DFT results

formula	space group	theory	⟨dNN⟩ (Sb site, 4-fold coordination) [Å]
monoclinic GeMgO₈Sb₂	C2/m, #12	r2SCAN meta-GGA	1.889